Computed values

| Compound | Space group | Functional | Nearest neighbours (Ir–Ir) [Å] | Nearest neighbours (Ir–Zn) [Å] | Nearest neighbours (Sr–Ir) [Å] |
|---|---|---|---|---|---|
| tetragonal SrIr2Zn2 | I4/mmm | r2SCAN | 2.40 | 2.55 | 3.30 |